Calculated properties

When the Rh-Pd compound RhPd5 in Cmmm, No. 65 is calculated with r2SCAN+SOC, the volume of the conventional unit cell is 176.7 Å³ and the number of formula units Z is 2. We ran HSE06+D3 on Al3AsTe3 in Cm, No. 8 and found that its cell volume is 382.8 Å³, its number of formula units Z is 2 and its volume per atom is 27.34 Å³.